crystal  functional  remark  barrier height Φ_Bp [eV]
Ca₃Zn gate on a-HfSiO₄  r2SCAN with HSE06 band edges  a learned potential made the glass; doubtful  5.165